Calculated properties

1. KLi2AlSi4O10F2 (space group C2): r2SCAN+rVV10 total magnetic moment 0.00 μB per formula unit
2. K2IrF6 (space group P-3m1): HSE03 (remark: other calculations of this phase find no net moment) magnetic moment 1.00 μB/formula unit
3. HfZr2VS8 (space group C222): WC (remark: another spin order may be lower) magnetic moment 1.01 μB/formula unit
4. In3GaTe4 (space group I-42m): r²SCAN net magnetic moment 0.00 μB per formula unit
5. Y2ScNi2Bi5 (space group I-42d): r2SCAN+rVV10 total spin moment 0.00 μB/formula unit
6. NaPbIrF6 (space group P312): r²SCAN magnetic moment per formula unit 0.00 μB
7. CsFeSb (space group P4/nmm): PBEsol+SOC net magnetic moment 0.00 μB per formula unit
8. TiVO4 (space group Cmmm): r2SCAN+U (remark: the magnetic order is undecided) total magnetic moment per formula unit 1.00 μB
9. Sb2SiSe5 (space group P-3m1): r2SCAN+rVV10 total magnetic moment 0.00 μB per formula unit
10. CaMg9Al3 (space group C2/m): r²SCAN magnetic moment 0.00 μB per formula unit
11. Mn4Co4Ni4GeSi3 (space group Cmmm): r²SCAN total magnetic moment 21.36 μB per formula unit
12. Na2CeHfSe4 (space group P2/m): r2SCAN+rVV10 magnetic moment 0.00 μB per formula unit
13. KOsCl6 (space group C2/c): r2SCAN+rVV10 magnetic moment per formula unit 0.00 μB
14. OsIn3 (space group P42/mnm): GGA-PBE total magnetic moment 0.00 μB per formula unit
15. strontium chromite (SrCrO3) (space group P4/mmm): r2SCAN+U total spin moment 0.00 μB/formula unit
16. Cs2KGaF6 (space group Fm-3m): HSE magnetic moment per formula unit 0.00 μB
17. Co2Pt2PdNi (space group P4mm): DFT-LDA (remark: another spin order may be lower) total spin moment 5.35 μB/formula unit
18. Ba2MnPt3Sn4 (space group P-4m2): r²SCAN total spin moment 3.88 μB per formula unit
19. CsCrW2O8 (space group Pccm): PBE+U (remark: another spin order may be lower) total spin moment per formula unit 3.0 μB
20. sodium tetrachloropalladate (Na2PdCl4) (space group P4/mmm): r2SCAN+rVV10 total spin moment 0.00 μB per formula unit
21. Ba2RuSnO6 (space group Fm-3m): WC (remark: other calculations of this phase find no net moment) total magnetic moment 2.10 μB per formula unit
22. TiVMo2O6 (space group R3): DFT-LDA (remark: doubtful; other calculations of this phase find no net moment) net magnetic moment 0.99 μB per formula unit
23. Y9C (space group P63/mmc): r²SCAN (remark: the magnetic order is undecided) net moment 6.09 μB/formula unit
24. Na2AgNbSe4 (space group C2): r2SCAN+rVV10 total magnetic moment 0.00 μB per formula unit